Simulation summary

We ran DFT-r2SCAN on FeAs<sub>2</sub> [Pnnm] (uniaxially strained by +1.5% along [100]) and found that its CBM effective mass is 1.24 m_e. We ran the Bethe-Salpeter equation (on r2SCAN's bands) on Ba2SrO3 [I4/mmm] and found that its S<sub>1</sub> exciton binding energy (BSE) is 0.390 eV.